r2SCAN+rVV10 run on Nb₂Pt₃ (space group Immm, orthorhombic) finished: conventional cell volume (Z = 2) = 159.0 Å³
r2SCAN run on InAl₂P₂Sb (space group P3m1, trigonal) finished: volume of the unit cell = 149.0 Å³, number of atoms in the cell = 6
PBEsol run on Fe₂CoNi (space group P4mm, tetragonal) finished: unit cell volume (12 atoms) = 131.5 Å³, volume per atom = 10.96 Å³
PET-MAD-S 1.6+D3(BJ) (machine-learned potential) run on AlB3N4 (space group Imm2) finished: volume of the conventional unit cell = 171.9 Å³, number of formula units Z = 2
WC run on PtNiSi₂ (space group Pmn2₁, orthorhombic) finished: volume of the unit cell = 108.8 Å³, number of formula units Z = 2
r2SCAN0 run on GeSiO₄ (space group I-4, tetragonal) finished: conventional cell volume = 184.0 Å³, number of formula units Z = 2
LDA run on cubic cadmium(II) selenide (space group F-43m, cubic) finished: cell volume (Z = 4) = 219.6 Å³
r2SCAN run on Ba₂Pt₂Al (space group C2/c, monoclinic) finished: unit cell volume (Z = 4) = 524.0 Å³
Stillinger-Weber (force field) run on zinc-blende ZnTe finished: unit cell volume (Z = 4) = 227.1 Å³, volume per atom = 28.39 Å³
HSE06 run on TlCoF₆ (space group Fm-3m, cubic) finished: conventional cell volume (32 atoms) = 535.4 Å³, volume per atom = 16.73 Å³
PBEsol run on Nb₃Co₄Ge₂Si₂ (space group Immm, orthorhombic) finished: volume of the conventional unit cell = 289.0 Å³, number of atoms in the cell = 22, volume per atom = 13.14 Å³
BEEF-vdW run on Rb₂TiBr₄I₂ (space group C2/m, monoclinic) finished: volume of the unit cell (Z = 2) = 702.9 Å³, volume per atom = 39.05 Å³
PBEsol run on LaSc₂Zn (space group P4mm, tetragonal) finished: unit cell volume (Z = 1) = 96.02 Å³
r2SCAN+U run on Mg₂FeGaAl₂O₈ (space group Imm2, orthorhombic) finished: unit cell volume (Z = 2) = 273.6 Å³
r2SCAN run on Sc₂Rh₃Si₅ (space group C2/c, monoclinic) finished: cell volume V (Z = 4) = 615.2 Å³
r2SCAN run on L21 ScPt₂In finished: conventional cell volume = 280.6 Å³, number of formula units Z = 4